Simulation summary

## Zn2PSe4 (space group I-42m)
r2SCAN+rVV10+SOC results
volume of the unit cell: 325.4 Å³
number of atoms in the cell: 14

## YRu3B2 (space group P6/mmm)
DFT-r2SCAN results
unit-cell volume: 78.42 Å³
number of formula units Z: 1

## AlSb (space group P42/mnm)
DFT-r2SCAN results
volume of the unit cell: 247.8 Å³
number of atoms in the cell: 8

## C15 YFe2 (space group Fd-3m)
DFT-r2SCAN results
volume of the unit cell: 398.9 Å³
number of atoms in the cell: 24

## ZnInAlO4 (space group Imma)
DFT-r2SCAN results
cell volume V: 309.7 Å³
number of atoms in the cell: 28

## PtSe (space group Fm-3m)
GFN1-xTB (tight binding) results
volume of the unit cell (Z = 4): 149.7 Å³
volume per atom: 18.71 Å³

## Sc2MnAlBi (space group P1)
r2SCAN+rVV10 results
unit cell volume (80 atoms): 1731 Å³
volume per atom: 21.64 Å³

## V8Pt (space group I4/mmm)
DFT-PBEsol results
unit cell volume (Z = 2): 235.9 Å³